DFT results

According to SevenNet-l3i5 (machine-learned potential), BaRhSiO<sub>6</sub> [P312] has a volume of the unit cell (Z = 1) of 127.3 Å³.
At the GGA-PBEsol level, Co3Pt2Ni [P3m1] shows a unit cell volume (Z = 1) of 73.87 Å³.
According to GGA-PBEsol, Co<sub>2</sub>NiPt [I4/mmm] has a unit cell volume of 93.51 Å³ and a number of formula units Z of 2.
At the GGA-PBEsol level, Zr<sub>4</sub>NiGa [P4/mcc] shows a unit cell volume of 225.2 Å³ and a number of atoms in the cell of 12.
According to r²SCAN+rVV10, La<sub>2</sub>GeSb [Cmcm] has a conventional cell volume (Z = 4) of 498.2 Å³.
According to r²SCAN, AuGe<sub>2</sub> [Pa-3] has a volume of the conventional unit cell of 238.1 Å³, a number of formula units Z of 4 and a volume per atom of 19.84 Å³.
At the PET-OMat-S (machine-learned potential) level, Ga<sub>3</sub>Al<sub>2</sub>BAsSb<sub>5</sub> [Cm] shows a conventional cell volume (24 atoms) of 646.1 Å³ and a volume per atom of 26.92 Å³.
According to PET-OMAD-S (machine-learned potential), CaAuAs [F-43m] has a cell volume V of 272.6 Å³, a number of formula units Z of 4 and a volume per atom of 22.72 Å³.
According to r²SCAN, K<sub>2</sub>TlTaSe<sub>4</sub> [I-42m] has a unit-cell volume of 515.0 Å³ and a number of atoms in the cell of 16.
According to optB86b-vdW, Na<sub>4</sub>Ba<sub>5</sub>Pb<sub>2</sub>Sb<sub>4</sub> [P-3m1] has a unit cell volume of 518.9 Å³ and a number of formula units Z of 1.
At the GGA-PBEsol level, ordered Sn<sub>0.5</sub>Ge<sub>0.5</sub>O<sub>2</sub> [Pnc2] shows a conventional cell volume (12 atoms) of 127.2 Å³.
According to GGA-PBEsol, PdCoGe<sub>2</sub> [Pmm2] has a unit cell volume of 55.34 Å³, a number of atoms in the cell of 4 and a volume per atom of 13.84 Å³.